Simulation summary

[r²SCAN+rVV10] IrCo3Ni (Cm): conventional cell volume = 116.4 Å³, number of formula units Z = 2
[r²SCAN+rVV10] HgTe4 (P3_121): conventional cell volume = 489.9 Å³, number of atoms in the cell = 15, volume per atom = 32.66 Å³
[HSE06] sphalerite (zinc sulfide): conventional cell volume (8 atoms) = 159.6 Å³
[PBEsol] Ag2InAlSeS3 (P1): conventional cell volume = 184.0 Å³, number of atoms in the cell = 8
[PBEsol] Sr4PbSe5 (I4/m): conventional cell volume (Z = 2) = 590.3 Å³
[r²SCAN] Pb2SnSTe2 (P3m1): conventional cell volume (Z = 1) = 188.2 Å³
[PBE] Tl5Te3 (I4/mcm): conventional cell volume (Z = 4) = 1078 Å³, volume per atom = 33.69 Å³
[rVV10] AuI (C2/m): conventional cell volume = 286.1 Å³, number of atoms in the cell = 8
[LDA] dinickel boride (Ni2B) (I4/mcm): conventional cell volume (Z = 4) = 98.88 Å³, volume per atom = 8.240 Å³
[LDA] MgNbSb (P4/nmm): conventional cell volume (Z = 2) = 124.2 Å³
[BEEF-vdW] zirconium triselenide (ZrSe3) (P2_1/m): conventional cell volume (8 atoms) = 208.6 Å³
[HSE06] AuSiP (P6_3mc): conventional cell volume = 122.2 Å³, number of atoms in the cell = 6
[BEEF-vdW] LaRu4Sb12 (Im-3): conventional cell volume = 844.2 Å³, number of formula units Z = 2, volume per atom = 24.83 Å³
[PET-MAD-S 1.6 (machine-learned potential)] Pb3SnS4 (Pmn21): conventional cell volume (Z = 2) = 427.2 Å³
[r²SCAN] Th3SbN3 (C2/m): conventional cell volume (28 atoms) = 607.0 Å³
[MACE-MPA-0 (machine-learned potential)] GeCSi2O8 (C2): conventional cell volume = 300.2 Å³, number of formula units Z = 2, volume per atom = 12.51 Å³
[WC] TaWC2 (P-6m2): conventional cell volume = 86.74 Å³, number of atoms in the cell = 8, volume per atom = 10.84 Å³
[r²SCAN+rVV10] orthorhombic tungsten hexafluoride: conventional cell volume = 378.6 Å³, number of atoms in the cell = 28
[r²SCAN] Nb4Tl2C3 (P-3m1): conventional cell volume = 135.5 Å³, number of formula units Z = 1
[r²SCAN] Sc4CoRu (I422): conventional cell volume (Z = 2) = 230.5 Å³, volume per atom = 19.21 Å³
[MS0] AgCl3 (R-3m): conventional cell volume (hexagonal axes, 12 atoms) = 324.0 Å³, volume per atom = 27.00 Å³
[SevenNet-0 (machine-learned potential)] TaAl8 (I4/mmm): conventional cell volume = 290.2 Å³, number of formula units Z = 2
[r²SCAN+U] TlFeO2 (R3): conventional cell volume (hexagonal axes, 36 atoms) = 656.6 Å³
[OFR2] cadmium cyanamide (CdCN2) (R-3m): conventional cell volume (hexagonal axes) = 158.0 Å³, number of formula units Z = 3